{"formula": "BaBi₃Ge₃As₅O₂₄", "sg": "No. 143", "case": "temperature: 300", "xc": "HSE06", "κL,c (300 K, BTE, HSE06) [W/m-K]": 2.96}